| compound | symmetry | method | result | expt. |
|---|---|---|---|---|
| Tl2MoO4 | C2 | r²SCAN | computed smallest direct gap 3.63 eV; computed band gap with SOC 3.33 eV | - |
| Ba2BiScO6 | Fm-3m | GW (G0W0@r2SCAN) | computed smallest direct gap 3.83 eV; Z factor at the valence band edge 0.75; QP weight at the CBM 0.80; computed band gap with SOC 3.86 eV; computed Eg^dir (with SOC) 3.86 eV | - |
| Pb2U3S8 | C2/m | HSE06 | computed smallest direct gap 2.09 eV | - |
| ordered K1.5Li0.5NpSe3 | C2/m | HSE06 | computed smallest direct gap 2.29 eV | - |
| CsAuSe3 | C2/c | r2SCAN+rVV10 | computed smallest direct gap 1.49 eV; computed band gap with SOC 1.21 eV | - |
| AgVO3·H2O | Pnma | HSE06 | computed smallest direct gap 3.42 eV; computed band gap with SOC 3.30 eV | - |
| Na4V2O7 | C2/m | HSE06 | computed smallest direct gap 5.01 eV; computed band gap with SOC 4.91 eV | - |
| half-Heusler TiPdSn | - | r²SCAN | computed smallest direct gap 1.29 eV | - |
| Ca4RuN4 | P-1 | HSE06 | computed smallest direct gap 1.17 eV; computed band gap with SOC 0.87 eV; computed Eg^dir (with SOC) 1.17 eV | - |
| Zn2Ge2As3P | C2 | HSE06 | computed smallest direct gap 1.36 eV; computed band gap with SOC 1.30 eV | - |
| C10H18N4O6 | P-1 | HSE06 | computed smallest direct gap 5.87 eV; computed band gap with SOC 5.85 eV | - |
| ordered CaGe0.5Si0.5O3 | P21/c | HSE06 | computed smallest direct gap 4.71 eV | - |
| K2EuGeSe5 | P21/c | HSE06 | computed smallest direct gap 1.89 eV | band gap 1.84 eV (monoclinic) |
| LiSrUBr6 | P-31c | r2SCAN+U | computed smallest direct gap 2.58 eV; computed band gap with SOC 2.31 eV | - |
| ordered LaHf0.5Ti0.5O2N | Pc | r²SCAN | computed smallest direct gap 2.68 eV | - |
| Fe(CO3)(O2) | P1 | HSE06 | computed smallest direct gap 2.99 eV | - |